DFT results

With HSE06 hybrid DFT, we obtain for LiMn4O8 (P2_12_12_1, #19) a calculated band-gap energy of 2.6 eV.
With DFT-LDA, we obtain for LaPdGa6 (P4/mmm, #123) a calculated band-gap energy of 0.0 eV.
Calculations on CrV3O9 (C2/c, #15) with r2SCAN+U yield a stiffness matrix element C44 of 21.5 GPa, a stiffness matrix element C55 of 43.5 GPa, a stiffness matrix element C66 of 42.2 GPa, a stiffness matrix element C15 of -6.8 GPa, a stiffness matrix element C25 of 6.8 GPa and a stiffness matrix element C35 of 8.3 GPa.
Calculations on Cu3(AsO4)2 (P-1, #2) (for T = 600 K) with r2SCAN meta-GGA yield a median speed of heat-carrying phonons along the lowest-κ direction of 1.1 km/s and a τ_median of heat carriers along the axis of smallest κ of 4.0 ps.
With PET-MAD-S 1.6 (machine-learned potential), we obtain for SrSn2S3 (P-3m1, #164) a mean atomic volume of 26 Å3/atom.
Calculations on Zr3Te2S4 (P3m1, #156) with r2SCAN+rVV10 yield a mean atomic volume of 26 Å3/atom.
With r2SCAN meta-GGA, we obtain for Y4CoRu (C2/c, #15) a relative change in magnetic moment per unit volumetric strain, (dM/M)/(dV/V) of 2.72 and a hydrostatic bulk modulus of 54.5 GPa.
Calculations on amorphous In62Ge25Al8Sn5 oxide with r2SCAN+rVV10 (remark: a learned potential made the glass) yield a density of 6.055 g/cc, a Young's modulus E of 105.299 GPa, an average cation coordination of 5.350, an average distance between bonded atoms of 2.054 Å and a ΔE_form of -1.885 eV atom⁻¹.
Calculations on MgZr8 (I4/mmm) with Meep, on r2SCAN yield a dense-line contrast of the mask of 93.2 % and a mask-induced best-focus difference between two pitches of 15.4 nm.
Calculations on Ba2Mn(PO4)2 (P2_1/c, #14) with r2SCAN+U yield an average Bader charge of Ba of 1.68 e, an average Bader charge of Mn of 1.59 e, an average Bader charge of P of 3.86 e and an average Bader charge of O of -1.58 e.
With r2SCAN+U+rVV10, we obtain for KBiMnCl6 (P-31c, #163) a magnitude of ms(Mn) with SOC of 4.50 μ_B and a net spin moment μS from a spin-orbit calculation of 5.00 μB per formula unit.
Calculations on the lithium bromide (100)/thallium indium disulfide (10-10) heterojunction, fit 2 with r2SCAN+rVV10 with HSE06 band edges yield a valence band lineup (film measured from the substrate) of -1.46 eV and a conduction band lineup (film measured from the substrate) of 3.89 eV.
With r2SCAN meta-GGA, we obtain for YFeAl3 (Pnma, #62) a largest spin magnetic moment in an atom-centered sphere of 1.99 μ_B and a total energy of the lowest non-AM ordering minus that of the lowest AM ordering of -75 meV per magnetic atom.
Calculations on ordered Hf0.5Zr1.5Cu (P4mm, #99) with r2SCAN meta-GGA yield a hafnium electric field gradient (Vzz) of 2.21 ×10²¹ V/m², a η of the EFG at Hf of 0.00, a Hf quadrupolar coupling magnitude of 180 MHz and a highest Hf NQR frequency of 38.5 MHz.
With r2SCAN meta-GGA, we obtain for Co3GaGe2 (P6/mmm, #191) a mean atomic volume of 14 Å3/atom.
Calculations on positive charge carriers (holes) in YGaO3 (P6_3/mmc, #194) with r2SCAN + spin-orbit coupling yield a 900 K Seebeck coefficient when doped to 1e+18 carriers per cubic centimeter of 813 μV/K, a 900 K Seebeck coefficient when doped to 1e+19 carriers per cubic centimeter of 615 μV/K, a 900 K Seebeck coefficient when doped to 1e+20 carriers per cubic centimeter of 418 μV/K and a 900 K Seebeck coefficient when doped to 1e+21 carriers per cubic centimeter of 238 μV/K.